Computed values

formula & symmetry & case & method & result \\
\hline
SrLaTiO4 & Aem2, No. 39 & - & r²SCAN+U & occupation n_5d per La atom 1.2; VBM-referenced center of mass of the occupied La 5d partial DOS -5.24 eV; occupation n_4f per La atom 0.2; VBM-referenced center of mass of the occupied La 4f partial DOS -4.38 eV; occupation n_3d per Ti atom 2.2; VBM-referenced center of mass of the occupied Ti 3d partial DOS -3.85 eV \\
Y3GaO6 (110) [Cmc21]/Te2O5 (001) [P21] junction & - & - & r²SCAN+rVV10 & work of separation (WoS) 1.41 J/m2; shortest nearest-neighbor distance across the interface 2.04 angstrom; interfacial dipole -1.67 eV \\
EuOH & R-3m, No. 166 & biaxially strained by -4.5% in the (0001) plane, cell otherwise fixed & PBEsol+SOC & largest on-site spin moment 5.995 μB; largest orbital moment magnitude on any atom 0.807 μB \\
Zr8Ti & I4/mmm, No. 139 & - & r²SCAN & interstitial electron count per f.u. 0.02 \\
MnPtZn2 & Pmmn & - & r²SCAN & logarithmic derivative of the magnetic moment with respect to volume 0.42; K 139 GPa \\
Cu2BeSiSe4 & I-42m, No. 121 & calculated at 300 K & r²SCAN & intragranular κ_lat along the a axis (grain size 100 nm) 4.4 W/mK; κL along b in a single 100 nm grain 4.4 W/mK; κL along c in a single 100 nm grain 3.0 W/mK \\
Y2CuZnAs2O2 & P-4m2, No. 115 & - & r²SCAN & V/N 16.8 Å³ per atom \\
Y2PtNi & P4/mmm, No. 123 & - & r²SCAN+rVV10 & E_form -0.80 eV/atom \\
CrMnFe2 & P4mm, No. 99 & - & r²SCAN & absolute value of eQV_zz/h at the manganese nucleus 6.91 MHz; highest-frequency Mn NQR line 2.07 MHz \\
MgGeF6 & Fm-3m & electrons & r²SCAN with spin–orbit coupling & max. power factor/τ (T = 300 K) 3.2 ×10¹⁰ W/(m K² s); max. power factor/τ (T = 600 K) 8.9 ×10¹⁰ W/(m K² s); max. power factor/τ (T = 900 K) 16 ×10¹⁰ W/(m K² s) \\
W deposited on 4H-SiC (000-1) & - & - & r²SCAN & interface energy 2.42 J/m2 \\
Zr2RhIrAs2 & Pm, No. 6 & - & r²SCAN & Pugh's ductility index (B/G) 2.50; longitudinal speed of sound 5.24 km s⁻¹; speed of sound (transverse waves) 2.67 km s⁻¹; average elastic wave velocity vm 3.00 km s⁻¹; Debye temperature θD 335 K; minimum lattice thermal conductivity 0.83 W/mK \\
NaNbO3/LaAlO3, pseudomorphic on LaAlO3(001) & - & - & a dielectric-dependent hybrid with spin–orbit coupling & valence-band offset (NaNbO3 minus LaAlO3) -0.085 eV; calculated band gap Eg of NaNbO3 3.529 eV; calculated band gap Eg of LaAlO3 5.680 eV \\
CuAs2Se & P3m1, No. 156 & - & r²SCAN+rVV10 & shortest Cu–Se bond length 2.32 angstrom; shortest Cu–As bond length 2.37 angstrom; closest As–As contact distance 2.52 angstrom \\
PbSe2 (lead diselenide) & Pa-3, No. 205 & - & HSE06 with spin–orbit coupling & σ/τ (undoped, 300 K) 0.0013 ×10¹⁸ per Ω m s; σ/τ (undoped, 600 K) 0.079 ×10¹⁸ per Ω m s; σ/τ (undoped, 900 K) 0.48 ×10¹⁸ per Ω m s \\
TlSrInCl6 & P-31c & - & HSE & calculated minimum vertical gap between the valence and conduction bands 4.31 eV; calculated band gap with SOC 4.18 eV; calculated SOC-corrected minimum direct gap 4.25 eV \\
Ba2ZnGa4Ge3 & P-4m2, No. 115 & - & r²SCAN & width of the photon-energy range with hyperbolic dispersion 0.36 eV; average interband contribution to Im(ε) in the 800–2500 nm range 31 \\
RbNa2NpCl6 & R3, No. 146 & - & r²SCAN+U & μ_0M_s 0.16 T \\
MgHf5Zn6 & Immm, No. 71 & - & r²SCAN & bare Drude plasma energy 2.70 eV; lowest of the three principal unscreened plasma energies 2.01 eV; lowest plasmon energy ħω_pl 15.22 eV; opaque-surface solar absorptance α_sol 44 %; luminous transmittance of a 10 nm thick film 20 %; width of the photon-energy range with hyperbolic dispersion 0.00 eV \\
C17H15NO4 & P1 & - & r²SCAN+rVV10 & calculated minimum vertical gap between the valence and conduction bands 2.66 eV \\
tau-Co20Al3B6 & - & - & GGA-PBEsol & density ρ 7.99 g/cc; decomposition energy ΔEd (compound minus competing phases) 2 meV atom⁻¹; density of states at the Fermi energy 0.94 per eV per atom \\
Y2Pd2Cu15 & R-3m & neutral Pd vacancy, Pd-rich & r²SCAN & unrelaxed defect formation energy 1.65 eV; change in total magnetic moment 0.0 μB \\
LaFeAl4Ge2 & R-3m, No. 166 & - & SevenNet-l3i5 (machine-learned potential) & isotropic shear modulus μ (Hill approximation) 28.83 GPa; isotropic Young's modulus in the Voigt–Reuss–Hill (VRH) scheme 77.72 GPa; elastic tensor component C11 125.8 GPa; elastic tensor component C12 66.33 GPa; elastic tensor component C13 66.04 GPa; elastic tensor component C33 118.7 GPa \\
Ca5Si2N6 & C2/c, No. 15 & calculated at 600 K & r²SCAN & phononic part of the thermal conductivity for heat flow along the crystallographic a axis 1.8 W/mK; lattice thermal conductivity along the b axis 1.4 W/mK; lattice thermal conductivity along the c axis 1.6 W/mK \\
TiMoGe4 & C2/m, No. 12 & - & r²SCAN & average interband contribution to Im(ε) in the 800–2500 nm range 30 \\
TaPdCu & P-6m2, No. 187 & - & r²SCAN & interband contribution to ε2 at 3 eV 20; interband contribution to ε2 at 5 eV 8.6 \\
NaCu4As2 & R-3m, No. 166 & - & r²SCAN & Vzz at the Na nucleus -0.21 ×10²¹ V/m²; Na quadrupolar asymmetry parameter ηQ 0.00; absolute value of eQV_zz/h at the sodium nucleus 0.526 MHz; highest-frequency Na NQR line 0.263 MHz; Vzz at the As nucleus -4.09 ×10²¹ V/m²; As quadrupolar asymmetry parameter ηQ 0.00 \\
Zn0.5Ni0.5WO4 & P2/c, No. 13 & substitutionally disordered alloy & HSE & calculated band-gap energy 4.15 eV \\
Rb6AlSb3 & P21/m, No. 11 & n-type carriers & HSE06 with spin–orbit coupling & max. power factor/τ (T = 300 K) 2.9 ×10¹⁰ W/(m K² s); max. power factor/τ (T = 900 K) 13 ×10¹⁰ W/(m K² s) \\
ZrTiPt & Imma, No. 74 & - & GGA-PBEsol & resistivity ρ at 300 K 62.6 μΩ cm \\
Ti4WO11 & P21/m & - & r²SCAN+rVV10 & density ρ 4.96 g/cc; decomposition energy ΔEd (compound minus competing phases) 35 meV atom⁻¹; atomisation energy per atom 6.80 eV/atom \\
LuBiCd2O6 & R-3, No. 148 & - & r²SCAN & occupation n_6p per Bi atom 1.1; VBM-referenced center of mass of the occupied Bi 6p partial DOS -3.75 eV; occupation n_4d per Cd atom 9.9; VBM-referenced center of mass of the occupied Cd 4d partial DOS -6.30 eV; occupation n_2p per O atom 5.1; VBM-referenced center of mass of the occupied O 2p partial DOS -1.73 eV \\